Computed values

We ran r2SCAN on UNiGe in Pnma, orthorhombic and found that its largest atomic moment is 2.14 μB, its magnetisation is 0.00 T, its size of the spin polarisation at Fermi level is 0.00 % and its lead of parallel spins over the best other order is -45 meV per magnetic atom.
We ran r²SCAN+U on Ca6CdMnO8 in P4/mmm, tetragonal and found that its largest atomic moment is 4.28 μB, its magnetisation is 0.00 T and its lead of parallel spins over the best other order is -20 meV per magnetic atom.